According to RPBE, RuO2 (Pa-3) has a net moment per formula unit of 0.00 μB.

At the r2SCAN+rVV10 level, Y2ZnNiSe5 (Cm) (remark: the magnetic order is undecided) shows a total magnetization per formula unit of 0.64 μ_B.

At the r2SCAN+U level, monoclinic iron(IV) fluoride (No. 15) shows a magnetic moment per formula unit of 0.00 μB.

According to r²SCAN, cubic CrMn₂Pd (No. 225) has a magnetic moment per formula unit of 12.42 μB.

At the r2SCANh level, C15 LuRh₂ shows a net moment per formula unit of 0.00 μB.

At the r2SCAN+rVV10 level, orthorhombic GdBiSe₃ (No. 62) shows a total spin moment of 0.00 μB/formula unit.

According to r²SCAN, tetragonal Ba₅Sb₂O₂ (No. 123) has a net magnetic moment of 0.00 μB/formula unit.

According to r2SCAN+SOC, monoclinic EuS₂ (No. 14) has a net magnetic moment of 6.18 μB per formula unit.

According to PBE, rhombohedral La₂MgNiO₆ (No. 148) has a magnetic moment of 0.00 μB per formula unit.

According to r2SCANh, triclinic Ag₈InAl₆MoF₃₂ (No. 2) (remark: the magnetic order is undecided) has a total magnetic moment per formula unit of 3.00 μB.

According to HSE06, rhombohedral BaIr (No. 166) (remark: doubtful) has a magnetic moment of 0.89 μB per formula unit.

According to r²SCAN, orthorhombic Mn₂ZnN (No. 63) has a total spin moment of 0.00 μB per formula unit.